Li2BaSrP2 (C2/m, No. 12) by SevenNet-0 (machine-learned potential) → unit cell volume 287.5 Å³, number of formula units Z 2
TiCoNiSi6 (I4mm, No. 107) by LDA → unit-cell volume (Z = 2) 244.5 Å³, volume per atom 13.58 Å³